Simulation summary

[PBEsol] tetragonal BeMg3Te4 [I-42m]: cell volume V = 482.6 Å³, number of atoms in the cell = 16, volume per atom = 30.16 Å³
[PBEsol] tetragonal CuMgSb2 [P4/nmm]: cell volume V (8 atoms) = 168.2 Å³
[PET-OMat-S (machine-learned potential)] Heusler Fe2MnSi: cell volume V (16 atoms) = 173.7 Å³
[PBE+U] tetragonal Co3Cs4F12Ni [I4/mmm]: cell volume V (Z = 2) = 624.0 Å³
[PET-OMat-S (machine-learned potential)] WNb [Cmmm]: cell volume V (Z = 2) = 68.34 Å³, volume per atom = 17.08 Å³
[r2SCAN+rVV10] orthorhombic Ag5Cl2PSe4 [Amm2]: cell volume V = 551.8 Å³, number of formula units Z = 2
[MACE-MPA-0 (machine-learned potential)] tetragonal Al5Cu3Mn3Zn [P4mm]: cell volume V = 158.1 Å³, number of formula units Z = 1, volume per atom = 13.17 Å³
[mBEEF] rhombohedral BiKSeTe [R3m]: cell volume V (hexagonal axes) = 408.4 Å³, number of atoms in the cell = 12
[r2SCAN+U] orthorhombic GeMoO4 [Cmmm]: cell volume V = 124.7 Å³, number of formula units Z = 2
[HSE06] monoclinic ClIPSbSr4 [P2/m]: cell volume V = 287.3 Å³, number of atoms in the cell = 8, volume per atom = 35.91 Å³
[PBE] hexagonal GdPdZn [P-62m]: cell volume V = 183.2 Å³, number of atoms in the cell = 9
[r2SCAN] Nd2AuP3 [Pnma]: cell volume V (Z = 4) = 527.8 Å³, volume per atom = 21.99 Å³